compound  symmetry  theory  result
Sc6Ni16Ge7  Fm-3m  r2SCAN  shear modulus 76 GPa; Young's modulus 198 GPa
FeNi3Ga2  P-3m1  r2SCAN  shear modulus 36.6 GPa; Young's modulus 103 GPa; Poisson ratio 0.41; density 8.77 g/cm³; hydrostatic bulk modulus 182 GPa; universal anisotropy index 77